ScBiO₄ (Cmmm) | HSE06+SOC | conductivity-to-relaxation-time ratio (undoped, a direction, 900 K) 0.00010 ×10¹⁸ per Ω m s | σ_bb/τ at zero doping and T = 900 K 5.9e-05 ×10¹⁸ per Ω m s | intrinsic electrical conductivity in the c direction divided by the relaxation time at 900 K 7.7e-05 ×10¹⁸ per Ω m s
Ti3AlC2 (P63/mmc) | r2SCAN+SOC (remark: The undoped crystal's own electrons and holes change the coefficient by 10 μV/K or more up to 10²¹ per cm³ at 300 K, up to 10²¹ at 600 K and up to 10²¹ at 900 K, and the second set's often at heavier doping and lower temperature too. Those values hang on the overlap, and on giving electrons and holes the same relaxation time. r2SCAN can close a real gap. HSE06 gives these bands no gap) | intrinsic conductivity per unit relaxation time (σ/τ) at T = 300 K 220 ×10¹⁸ per Ω m s | intrinsic conductivity per unit relaxation time (σ/τ) at T = 600 K 230 ×10¹⁸ per Ω m s | intrinsic conductivity per unit relaxation time (σ/τ) at T = 900 K 230 ×10¹⁸ per Ω m s
ScAuGe (P63mc) | r2SCAN+SOC (remark: The undoped crystal's own electrons and holes change the coefficient by 10 μV/K or more up to 10²⁰ per cm³ at 300 K, up to 10²⁰ at 600 K and up to 10²⁰ at 900 K, and the second set's often at heavier doping and lower temperature too. Those values, of which some even have their sign reversed, hang on the overlap, and on giving electrons and holes the same relaxation time. r2SCAN can close a real gap. HSE06 gives these bands no gap) | conductivity-to-relaxation-time ratio (undoped, a direction, 300 K) 33 ×10¹⁸ per Ω m s | conductivity-to-relaxation-time ratio (undoped, a direction, 600 K) 39 ×10¹⁸ per Ω m s | conductivity-to-relaxation-time ratio (undoped, a direction, 900 K) 46 ×10¹⁸ per Ω m s | intrinsic electrical conductivity in the c direction divided by the relaxation time at 300 K 13 ×10¹⁸ per Ω m s | intrinsic electrical conductivity in the c direction divided by the relaxation time at 600 K 17 ×10¹⁸ per Ω m s | intrinsic electrical conductivity in the c direction divided by the relaxation time at 900 K 22 ×10¹⁸ per Ω m s
BiAs3S6 (P21/m) | r2SCAN+SOC (remark: The undoped crystal's own electrons and holes change the coefficient by 10 μV/K or more up to 10¹⁹ per cm³ at 900 K, and the second set's often at heavier doping and lower temperature too. Those values hang on the gap, and on giving electrons and holes the same relaxation time. r2SCAN usually makes a gap too narrow. HSE06 gives these bands a gap of 1.26 eV) | largest principal value of the undoped σ/τ tensor at 600 K 0.0036 ×10¹⁸ per Ω m s | largest principal value of the undoped σ/τ tensor at 900 K 0.10 ×10¹⁸ per Ω m s | second-largest eigenvalue of the σ/τ tensor at zero doping and 600 K 0.0011 ×10¹⁸ per Ω m s | second-largest eigenvalue of the σ/τ tensor at zero doping and 900 K 0.026 ×10¹⁸ per Ω m s | electrical conductivity divided by relaxation time (undoped, third-best conducting axis, 600 K) 0.00044 ×10¹⁸ per Ω m s | electrical conductivity divided by relaxation time (undoped, third-best conducting axis, 900 K) 0.012 ×10¹⁸ per Ω m s
V₂O₅ (Cc) | r2SCAN+SOC | intrinsic conductivity per unit relaxation time (σ/τ) at T = 900 K 7.3e-05 ×10¹⁸ per Ω m s
GaAlTe2 (P-6m2) | r2SCAN+SOC (remark: The undoped crystal's own electrons and holes change the coefficient by 10 μV/K or more up to 10¹⁸ per cm³ at 900 K, and the second set's often at heavier doping and lower temperature too. Those values hang on the gap, and on giving electrons and holes the same relaxation time. r2SCAN usually makes a gap too narrow. HSE06 gives these bands a gap of 1.10 eV) | intrinsic conductivity per unit relaxation time (σ/τ) at T = 600 K 0.0036 ×10¹⁸ per Ω m s | intrinsic conductivity per unit relaxation time (σ/τ) at T = 900 K 0.073 ×10¹⁸ per Ω m s
In₃Ru (P4₂/mnm) | r2SCAN+SOC (remark: The undoped crystal's own electrons and holes change the coefficient by 10 μV/K or more up to 10¹⁹ per cm³ at 600 K and up to 10²⁰ at 900 K, and the second set's often at heavier doping and lower temperature too. Those values hang on the gap, and on giving electrons and holes the same relaxation time. HSE06 gives these bands a gap of 0.56 eV) | conductivity-to-relaxation-time ratio (undoped, a direction, 300 K) 0.0015 ×10¹⁸ per Ω m s | conductivity-to-relaxation-time ratio (undoped, a direction, 600 K) 0.19 ×10¹⁸ per Ω m s | conductivity-to-relaxation-time ratio (undoped, a direction, 900 K) 1.2 ×10¹⁸ per Ω m s | intrinsic electrical conductivity in the c direction divided by the relaxation time at 300 K 0.0032 ×10¹⁸ per Ω m s | intrinsic electrical conductivity in the c direction divided by the relaxation time at 600 K 0.41 ×10¹⁸ per Ω m s | intrinsic electrical conductivity in the c direction divided by the relaxation time at 900 K 2.4 ×10¹⁸ per Ω m s
SnTi₂ (P6₃/mmc) | r2SCAN+SOC (remark: The undoped crystal's own electrons and holes change the coefficient by 10 μV/K or more up to 10²¹ per cm³ at 300 K, up to 10²¹ at 600 K and up to 10²¹ at 900 K, and the second set's often at heavier doping and lower temperature too. Those values hang on the overlap, and on giving electrons and holes the same relaxation time. HSE06 gives these bands no gap) | conductivity-to-relaxation-time ratio (undoped, a direction, 300 K) 23 ×10¹⁸ per Ω m s | conductivity-to-relaxation-time ratio (undoped, a direction, 600 K) 35 ×10¹⁸ per Ω m s | conductivity-to-relaxation-time ratio (undoped, a direction, 900 K) 49 ×10¹⁸ per Ω m s | intrinsic electrical conductivity in the c direction divided by the relaxation time at 300 K 80 ×10¹⁸ per Ω m s | intrinsic electrical conductivity in the c direction divided by the relaxation time at 600 K 120 ×10¹⁸ per Ω m s | intrinsic electrical conductivity in the c direction divided by the relaxation time at 900 K 150 ×10¹⁸ per Ω m s